Calculations on AcAsO2Ti (Cmcm) with DFT-r2SCAN yield an energy above the hull (EAH) of 0.0 meV per atom, an atomization energy per atom of 6.13 eV per atom, a total DOS at the Fermi energy of 0.011 per eV per atom, a bare electronic specific heat coefficient γ of 0.15 mJ/(mol K²), a volumetric mass density of 7.48 g/cc and a formation enthalpy with spin-orbit coupling of -2.774 eV per atom.

With DFT-r2SCAN, we obtain for Ta5Ru6Al (Immm) an energy above the hull (EAH) of 61 meV per atom, an atomization energy per atom of 7.27 eV per atom, a total DOS at the Fermi energy of 0.64 per eV per atom, a bare electronic specific heat coefficient γ of 18.2 mJ/(mol K²), a volumetric mass density of 13.91 g/cc and a formation enthalpy with spin-orbit coupling of -0.511 eV per atom.

With DFT-r2SCAN, we obtain for CaMg3Ag4 (P4/mmm) an energy above the hull (EAH) of 42 meV per atom, an atomization energy per atom of 2.53 eV per atom, a total DOS at the Fermi energy of 0.35 per eV per atom, a bare electronic specific heat coefficient γ of 6.64 mJ/(mol K²) and a volumetric mass density of 5.68 g/cc.

Calculations on Al6AuGaLa2 (P4mm) with DFT-r2SCAN yield an energy above the hull (EAH) of 0.0 meV per atom, an atomization energy per atom of 4.17 eV per atom, a total DOS at the Fermi energy of 0.25 per eV per atom, a bare electronic specific heat coefficient γ of 6.0 mJ/(mol K²), a volumetric mass density of 5.65 g/cc and a formation enthalpy with spin-orbit coupling of -0.610 eV per atom.

Calculations on Mn2NPY (Cmcm) with DFT-r2SCAN yield an energy above the hull (EAH) of 0.0 meV per atom, an atomization energy per atom of 4.87 eV per atom, a total DOS at the Fermi energy of 0.42 per eV per atom, a bare electronic specific heat coefficient γ of 4.95 mJ/(mol K²) and a volumetric mass density of 5.81 g/cc.

With DFT-r2SCAN, we obtain for Al5Pd4Y2 (Fmmm) an energy above the hull (EAH) of 48 meV per atom, an atomization energy per atom of 4.74 eV per atom, a total DOS at the Fermi energy of 0.29 per eV per atom, a bare electronic specific heat coefficient γ of 7.7 mJ/(mol K²) and a volumetric mass density of 6.11 g/cc.

With DFT-r2SCAN, we obtain for BaCu3 (P63/mmc) an energy above the hull (EAH) of 0.0 meV per atom, an atomization energy per atom of 3.46 eV per atom, a total DOS at the Fermi energy of 0.46 per eV per atom, a bare electronic specific heat coefficient γ of 4.36 mJ/(mol K²) and a volumetric mass density of 6.39 g/cc.

With DFT-r2SCAN, we obtain for Co2RhGa3 (P4/mmm) an energy above the hull (EAH) of 5 meV per atom, an atomization energy per atom of 4.27 eV per atom, a total DOS at the Fermi energy of 0.24 per eV per atom, a bare electronic specific heat coefficient γ of 3.36 mJ/(mol K²) and a volumetric mass density of 9.68 g/cc.

With DFT-r2SCAN, we obtain for Ba4Y2Cu5PdO14 (Fmmm) an energy above the hull (EAH) of 20 meV per atom, an atomization energy per atom of 5.11 eV per atom, a total DOS at the Fermi energy of 0.25 per eV per atom, a bare electronic specific heat coefficient γ of 15.3 mJ/(mol K²) and a volumetric mass density of 6.56 g/cc.

Calculations on Cu4ScZn (F-43m) with DFT-r2SCAN yield an energy above the hull (EAH) of 0.0 meV per atom, an atomization energy per atom of 3.74 eV per atom, a total DOS at the Fermi energy of 0.47 per eV per atom, a bare electronic specific heat coefficient γ of 6.72 mJ/(mol K²) and a volumetric mass density of 7.47 g/cc.

Calculations on Au3Ga (Cmcm) with DFT-r2SCAN yield an energy above the hull (EAH) of 23 meV per atom, an atomization energy per atom of 3.37 eV per atom, a total DOS at the Fermi energy of 0.23 per eV per atom, a bare electronic specific heat coefficient γ of 2.20 mJ/(mol K²), a volumetric mass density of 15.72 g/cc and a formation enthalpy with spin-orbit coupling of -0.095 eV per atom.

Calculations on Co3N3V4Zr2 (C2/c) with DFT-r2SCAN yield an energy above the hull (EAH) of 98 meV per atom, an atomization energy per atom of 5.76 eV per atom, a total DOS at the Fermi energy of 0.60 per eV per atom, a bare electronic specific heat coefficient γ of 16.9 mJ/(mol K²) and a volumetric mass density of 7.16 g/cc.

Calculations on InSe2Y3 (Immm) with r2SCAN+rVV10 yield an energy above the hull (EAH) of 12 meV per atom, an atomization energy per atom of 5.09 eV per atom, a total DOS at the Fermi energy of 0.20 per eV per atom, a bare electronic specific heat coefficient γ of 2.82 mJ/(mol K²) and a volumetric mass density of 5.82 g/cc.

With DFT-r2SCAN, we obtain for AlAuPd5 (P4/mmm) an energy above the hull (EAH) of 81 meV per atom, an atomization energy per atom of 4.27 eV per atom, a total DOS at the Fermi energy of 0.45 per eV per atom, a bare electronic specific heat coefficient γ of 7.49 mJ/(mol K²), a volumetric mass density of 11.37 g/cc and a formation enthalpy with spin-orbit coupling of -0.337 eV per atom.

Calculations on Gd3Pt2Tl3 (P-62m) with DFT-r2SCAN yield an energy above the hull (EAH) of 0.0 meV per atom, an atomization energy per atom of 4.52 eV per atom, a total DOS at the Fermi energy of 0.52 per eV per atom, a bare electronic specific heat coefficient γ of 9.84 mJ/(mol K²), a volumetric mass density of 12.59 g/cc and a formation enthalpy with spin-orbit coupling of -0.820 eV per atom.

Calculations on BLa2Mg2Rh4 (I4/mmm) with DFT-r2SCAN yield an energy above the hull (EAH) of 94 meV per atom, an atomization energy per atom of 4.93 eV per atom, a total DOS at the Fermi energy of 0.50 per eV per atom, a bare electronic specific heat coefficient γ of 10.53 mJ/(mol K²) and a volumetric mass density of 7.68 g/cc.